compound, symmetry, theory, remark, result
KCdBe2F8, "C2/m, monoclinic", r²SCAN shifted to the HSE06 gap, -, calculated optical absorption onset relative to Eg 0.17 eV; absorption coefficient at 589 nm from direct transitions 0.00 per μm; ideal solar cell efficiency for a 0.5 μm thick absorber with direct absorption only 5.8 %
Na2SrOsCl8, "P2/m, monoclinic", r²SCAN+rVV10 shifted to the HSE06 gap, -, calculated optical absorption onset relative to Eg 0.07 eV; threshold energy for direct absorption of 10 per micrometer 2.74 eV; absorption coefficient at 589 nm from direct transitions 0.00 per μm; ideal solar cell efficiency for a 0.5 μm thick absorber with direct absorption only 10.3 %
Na2MnNpSe4, "P2/m, monoclinic", r²SCAN shifted to the HSE06 gap, -, calculated optical absorption onset relative to Eg 0.15 eV; threshold energy for direct absorption of 10 per micrometer 2.09 eV; absorption coefficient at 589 nm from direct transitions 11 per μm; ideal solar cell efficiency for a 0.5 μm thick absorber with direct absorption only 25.2 %
SmYGeBr2, "P3m1, trigonal", r²SCAN+rVV10 shifted to the HSE06 gap, 4f levels left out, calculated optical absorption onset relative to Eg 0.42 eV; threshold energy for direct absorption of 10 per micrometer 0.93 eV; absorption coefficient at 589 nm from direct transitions 31 per μm; ideal solar cell efficiency for a 0.5 μm thick absorber with direct absorption only 9.2 %
Ag3AsO4, "C2/c, monoclinic", r²SCAN shifted to the HSE06 gap, -, calculated optical absorption onset relative to Eg 0.73 eV; threshold energy for direct absorption of 10 per micrometer 3.20 eV; absorption coefficient at 589 nm from direct transitions 1.3 per μm; ideal solar cell efficiency for a 0.5 μm thick absorber with direct absorption only 12.8 %
SrNiPuO6, "C2/c, monoclinic", r²SCAN+U shifted to the HSE06 gap, -, calculated optical absorption onset relative to Eg 0.01 eV; threshold energy for direct absorption of 10 per micrometer 3.07 eV; absorption coefficient at 589 nm from direct transitions 0.00 per μm; ideal solar cell efficiency for a 0.5 μm thick absorber with direct absorption only 14.0 %
Rb3Au2TlSb2, Pm, r²SCAN+rVV10 shifted to the HSE06 gap, -, calculated optical absorption onset relative to Eg 0.86 eV; threshold energy for direct absorption of 10 per micrometer 1.51 eV; absorption coefficient at 589 nm from direct transitions 29 per μm; ideal solar cell efficiency for a 0.5 μm thick absorber with direct absorption only 3.7 %
Tl2SrO4, "Pnma, orthorhombic", r²SCAN shifted to the HSE06 gap, -, calculated optical absorption onset relative to Eg 0.74 eV; threshold energy for direct absorption of 10 per micrometer 2.72 eV; absorption coefficient at 589 nm from direct transitions 3.2 per μm; ideal solar cell efficiency for a 0.5 μm thick absorber with direct absorption only 16.5 %
Tl2Pb3US6, "C2/m, monoclinic", r²SCAN+rVV10 shifted to the HSE06 gap, -, calculated optical absorption onset relative to Eg 0.63 eV; threshold energy for direct absorption of 10 per micrometer 3.15 eV; absorption coefficient at 589 nm from direct transitions 0.63 per μm; ideal solar cell efficiency for a 0.5 μm thick absorber with direct absorption only 12.4 %
CuIrSiS4, "Imma, orthorhombic", r²SCAN shifted to the HSE06 gap, -, calculated optical absorption onset relative to Eg 0.12 eV; threshold energy for direct absorption of 10 per micrometer 2.68 eV; absorption coefficient at 589 nm from direct transitions 0.48 per μm; ideal solar cell efficiency for a 0.5 μm thick absorber with direct absorption only 18.5 %
RbNdTe2, "R-3m, rhombohedral", r²SCAN+rVV10 shifted to the HSE06 gap, 4f levels left out, calculated optical absorption onset relative to Eg 0.78 eV; threshold energy for direct absorption of 10 per micrometer 2.81 eV; absorption coefficient at 589 nm from direct transitions 0.00 per μm; ideal solar cell efficiency for a 0.5 μm thick absorber with direct absorption only 5.9 %
Mn3(P2O7)2, P-1, r²SCAN+U shifted to the HSE06 gap, -, calculated optical absorption onset relative to Eg 0.19 eV; threshold energy for direct absorption of 10 per micrometer 0.67 eV; absorption coefficient at 589 nm from direct transitions 3.5 per μm; ideal solar cell efficiency for a 0.5 μm thick absorber with direct absorption only 11.2 %
Tl2CuVCl6, "P-3m1, trigonal", r²SCAN+U+rVV10 shifted to the HSE06 gap, -, calculated optical absorption onset relative to Eg 0.08 eV; threshold energy for direct absorption of 10 per micrometer 1.91 eV; absorption coefficient at 589 nm from direct transitions 4.9 per μm; ideal solar cell efficiency for a 0.5 μm thick absorber with direct absorption only 20.6 %
MnInCrS4, Imma, r²SCAN shifted to the HSE06 gap, -, calculated optical absorption onset relative to Eg 0.14 eV; threshold energy for direct absorption of 10 per micrometer 2.81 eV; absorption coefficient at 589 nm from direct transitions 0.00 per μm; ideal solar cell efficiency for a 0.5 μm thick absorber with direct absorption only 13.8 %
SrTb2S4, "Pnma, orthorhombic", r²SCAN shifted to the HSE06 gap, 4f levels left out, calculated optical absorption onset relative to Eg 0.72 eV; threshold energy for direct absorption of 10 per micrometer 3.98 eV; absorption coefficient at 589 nm from direct transitions 0.00 per μm; ideal solar cell efficiency for a 0.5 μm thick absorber with direct absorption only 2.2 %
BaCaZnBi2, "Cmc21, orthorhombic", r²SCAN+rVV10 shifted to the HSE06 gap, -, calculated optical absorption onset relative to Eg 0.13 eV; threshold energy for direct absorption of 10 per micrometer 1.71 eV; absorption coefficient at 589 nm from direct transitions 27 per μm; ideal solar cell efficiency for a 0.5 μm thick absorber with direct absorption only 7.4 %
TlCeAgS3, "Cmcm, orthorhombic", r²SCAN+rVV10 shifted to the HSE06 gap, -, calculated optical absorption onset relative to Eg 0.34 eV; threshold energy for direct absorption of 10 per micrometer 2.03 eV; absorption coefficient at 589 nm from direct transitions 12 per μm; ideal solar cell efficiency for a 0.5 μm thick absorber with direct absorption only 22.9 %